Calculated properties

Crystal; Space group; Method; Cell volume per atom [Å^3/atom]
rhombohedral LiSr2ReO6; No. 148; r2SCAN; 12
Sr2O(O2); P4/mmm; r2SCAN+rVV10; 16